Calculated properties

According to r2SCAN, MgZn3O4 [#115] has a lattice constant a of 3.232 Å, a unit-cell parameter c of 9.065 Å, a D_calc of 4.989 g/cm³ and an average nearest-neighbor distance ⟨dNN⟩ of 1.970 Å.
According to PET-OMat-S (machine-learned potential), BaMnAlIn2 [#123] has a K0 of 48 GPa.
At the r2SCAN+SOC level, Sr5Ca3Si4 [#6] (remark: The undoped crystal's own electrons and holes change the coefficient by 10 μV/K or more up to 10¹⁸ per cm³ at 600 K and up to 10¹⁹ at 900 K, and the second set's often at heavier doping and lower temperature too. Those values, of which some even have their sign reversed, hang on the gap, and on giving electrons and holes the same relaxation time. r2SCAN usually makes a gap too narrow. HSE06 gives these bands a gap of 0.84 eV) shows a 600 K thermoelectric power (TEP) without doping of -343 uV/K and a 900 K thermoelectric power (TEP) without doping of -274 uV/K.
According to PBEsol, TiSiO4 [#47] (biaxially strained by -1% in the (001) plane) has a volume of 9 Å³ per atom.
According to PBEsol, AgLuTe2 [#166] has a hole effective mass (harmonic mean over directions) of 0.189 m_0.
According to r2SCAN, BaH2SiP4O14 [#2] (temperature: 300 K) has a cubic anharmonic force as a percentage of the harmonic force at classical thermal displacements of 13, a four-phonon scattering as a percentage of all scattering of heat-carrying phonons of 20 and a percentage contribution of tunneling to thermal conductivity of 14.
At the r2SCAN level, CaRhAs [#189] shows an electronic density of states at the Fermi level N(EF) of 0.21 per eV per atom.
At the r2SCAN level, Ag2ScF5 [#71] (at p = 6 GPa) shows a lowest zone-center optical phonon frequency (negative if imaginary) of 75.76 cm-1, a mean clamped-ion dielectric constant of 2.961 and an isotropically averaged refractive index n(λ → ∞) of 1.721.